Computed values

tetragonal CsLi2O4V in I-42m, No. 121 was studied in BLYP (remark: doubtful), where its orientationally averaged effective hole mass (harmonic average) equals 1.457 m0. Within revTPSS, KSb in P21/c is found to have an orientationally averaged effective hole mass (harmonic average) of 1.505 m0.